First-principles data

Mn3Cu (Pm-3m) was studied in rMS-RPBEl (remark: doubtful: the run may have ended in a false, metastable or unconverged electronic or spin state), where its volume of the conventional unit cell equals 43.27 Å³ and its number of formula units Z equals 1.

Within DFT-PBEsol, Pt3Au2 (P-3m1) is found to have a volume of the conventional unit cell of 78.94 Å³ and a number of formula units Z of 1.

Within DFT (r2SCAN), hexagonal VSi₂ is found to have a cell volume V of 112.4 Å³ and a number of formula units Z of 3.

Within DFT-PBEsol, TiMoAl₄ (P2/c, no. 13) is found to have a cell volume of 185.4 Å³, a number of formula units Z of 2 and a volume per atom of 15.45 Å³.

Within HSE06+D3, CdSc2Se4 (Fd-3m) is found to have a conventional cell volume of 1374 Å³ and a number of formula units Z of 8.

Cd₄Sn₃S₂Te₅ (Cm, no. 8) was studied in MACE-MPA-0 (machine-learned potential), where its cell volume (Z = 2) equals 918.4 Å³.

Within PBE+D3(BJ), BeZnSeTe (Pmm2, no. 25) is found to have a unit cell volume (Z = 1) of 89.02 Å³.

BaRu₂Ge₂ (Fddd, no. 70) was studied in MACE-MPA-0 (machine-learned potential), where its unit-cell volume equals 887.7 Å³ and its number of atoms in the cell equals 40.

VWMoSi₆ (Fmm2, no. 42) was studied in r2SCAN+SOC, where its unit-cell volume equals 472.9 Å³, its number of atoms in the cell equals 36 and its volume per atom equals 13.14 Å³.

Within r2SCAN+rVV10, Ag₂In₂TeS₃ (C2, no. 5) is found to have a cell volume V (16 atoms) of 419.7 Å³ and a volume per atom of 26.23 Å³.

Within DFT-PBEsol, Ti5CN4 (P-6m2) is found to have a unit-cell volume of 97.20 Å³ and a number of atoms in the cell of 10.

AlYSc₂O₆ (P4/mmm, no. 123) was studied in DFT-PBEsol, where its unit cell volume (Z = 1) equals 126.3 Å³.

Within DFT (r2SCAN), AlB2-type TiB2 (P6/mmm) is found to have a unit cell volume (3 atoms) of 25.53 Å³ and a volume per atom of 8.510 Å³.

Li2BiMnS4 (P2/m) was studied in DFT (r2SCAN), where its unit cell volume equals 152.2 Å³ and its number of formula units Z equals 1.

Within DFT (LDA), ScTaAl2As2 (F222) is found to have a unit-cell volume of 392.5 Å³ and a number of atoms in the cell of 24.

HgCd4F10 (R-3m) was studied in DFT (r2SCAN), where its unit cell volume (hexagonal axes) equals 597.6 Å³ and its number of atoms in the cell equals 45.